Calculated properties

According to r²SCAN, TiNiSi-type LaPtSn (Pnma) has an average Bader volume per La atom of 22.0 Å^3, an average Bader volume per Pt atom of 27.6 Å^3 and an average Bader volume per Sn atom of 23.0 Å^3.
According to r²SCAN, tetragonal Ca5Ge2Si (I4/mcm) has an average Bader volume per Ca atom of 16.4 Å^3, an average Bader volume per Ge atom of 38.8 Å^3 and an average Bader volume per Si atom of 58.3 Å^3.
According to r²SCAN, orthorhombic Au2RhLa5 (Pbam) has an average Bader volume per La atom of 26.8 Å^3, an average Bader volume per Rh atom of 30.8 Å^3 and an average Bader volume per Au atom of 37.1 Å^3.
At the r²SCAN level, cubic SmN (Fm-3m) shows an average Bader volume per Sm atom of 16.2 Å^3 and an average Bader volume per N atom of 16.0 Å^3.
According to r2SCAN+rVV10, triclinic CoTlS4 (P-1) has an average Bader volume per Tl atom of 30.1 Å^3, an average Bader volume per Co atom of 9.8 Å^3 and an average Bader volume per S atom of 23.8 Å^3.
According to r2SCAN+U, orthorhombic CuAg2F4 (Cmmm) has an average Bader volume per Ag atom of 20.3 Å^3, an average Bader volume per Cu atom of 8.7 Å^3 and an average Bader volume per F atom of 13.2 Å^3.
At the r²SCAN level, rhombohedral Al2ZrSc4 (R-3m) shows an average Bader volume per Sc atom of 15.4 Å^3, an average Bader volume per Zr atom of 22.7 Å^3 and an average Bader volume per Al atom of 33.6 Å^3.
According to r2SCAN+rVV10, TiSnO3 (I4/m) has an average Bader volume per Ti atom of 7.0 Å^3, an average Bader volume per Sn atom of 23.5 Å^3 and an average Bader volume per O atom of 13.1 Å^3.
According to r2SCAN+U, tetragonal URb2SCl5 (I4mm) has an average Bader volume per Rb atom of 29.8 Å^3, an average Bader volume per U atom of 17.6 Å^3, an average Bader volume per S atom of 36.1 Å^3 and an average Bader volume per Cl atom of 33.5 Å^3.
According to r²SCAN, rhombohedral ZrSc2YN4 (R3m) has an average Bader volume per Y atom of 12.5 Å^3, an average Bader volume per Sc atom of 9.0 Å^3, an average Bader volume per Zr atom of 11.2 Å^3 and an average Bader volume per N atom of 14.2 Å^3.
At the r2SCAN+U level, triclinic SnCoF4 (P-1) shows an average Bader volume per Co atom of 9.3 Å^3, an average Bader volume per Sn atom of 20.3 Å^3 and an average Bader volume per F atom of 13.3 Å^3.
At the r2SCAN+rVV10 level, triclinic C12H9ClMnN8 (P-1) shows an average Bader volume per Mn atom of 10.2 Å^3, an average Bader volume per C atom of 10.2 Å^3, an average Bader volume per N atom of 14.4 Å^3, an average Bader volume per H atom of 6.0 Å^3 and an average Bader volume per Cl atom of 31.3 Å^3.